Simulation summary

Na2MnI5 in Cm, #8 was studied in r2SCAN+U+rVV10, where its net moment equals 0.50 μB/atom.

P-type conduction in LiH2C5O4 in P-1, #2 was studied in r2SCAN + spin-orbit coupling (remark: The holes are so heavy that they may hop rather than move in bands, which the calculation assumes), where its Seebeck coefficient at 600 K (doping 1e+18 per cm³) equals 765 μV/K, its Seebeck coefficient at 600 K (doping 1e+19 per cm³) equals 566 μV/K, its Seebeck coefficient at 600 K (doping 1e+20 per cm³) equals 368 μV/K and its Seebeck coefficient at 600 K (doping 1e+21 per cm³) equals 167 μV/K.

Pd4Te in Fdd2 was studied in r²SCAN, where its bulk modulus equals 136 GPa.

CaVSb2O8 in Cmmm, #65 was studied in r2SCAN+U, where its largest spin moment within a sphere equals 0.81 μB.

Within r²SCAN, a substitutional sulfur impurity at the fluorine site (site 4 of 5) in NaZr2VF11 in C2/m, #12 (1/22 substitution) is found to have a substitution energy of 4.26 eV.

La5Ni2Sb in I4/mcm was studied in r²SCAN, where its resistivity times mean free path along worst axis equals 35.0 ×10⁻¹⁶ Ω m² and its spin polarisation of current equals 0.0 %.

Within r2SCAN+rVV10 shifted to the HSE06 gap, C16H6O10Ti2 in I4122, #98 is found to have a refractive index at long wavelengths of 1.57, an electronic permittivity of 2.48, a refractive index at 589 nm of 1.63, a birefringence at long wavelengths of 0.212, a birefringence at 589 nm of 0.246 and a Abbe number of 13.

Within r²SCAN, Cr2Ru5Ir in I4/mmm, #139 (remark: not the ground state; doubtful: the cells may be in different spin or electronic states, so their differences needn't come from the stated change) is found to have a highest zone-centre vibration of the computed cell of 265.7 cm⁻¹.